DFT results

compound; space group; method; remark; net moment per formula unit [μB]
KCoO2; No. 29; r²SCAN+U; -; 0.00
MnAl4; No. 229; MVS; -; 0.00
NaAlI4 (sodium tetraiodoaluminate); No. 19; r²SCAN+rVV10; -; 0.00
ZrNbSe4; No. 10; r²SCAN+rVV10; -; 0.00
Mg3Hg2Se5; No. 5; r²SCAN+rVV10; -; 0.00
BiSbS3; No. 11; PBEsol; -; 0.00
Ca3Lu2Hf3O12; No. 1; r2SCAN; -; 0.00
ZrTiS6; No. 6; r²SCAN+rVV10; -; 0.00
Cu2Ge3O8; C2/m; r2SCAN; -; 0.00
Co2PdPt5; No. 139; LDA (VWN); another spin order may be lower; 5.56
Cs2TlNiF6; No. 225; LDA; another spin order may be lower; 1.0
Cd2B5O9At·H2O; P1; r2SCAN; -; 0.00
Li2VCl6; No. 162; r2SCAN; -; 1.00
ThPt2; No. 227; r2SCAN; -; 0.00
HgZnTeS; No. 160; HSE06+D3; -; 0.00
Hf5Mn4Cu; P4/mmm; WC; other calculations of this phase find no net moment; 1.65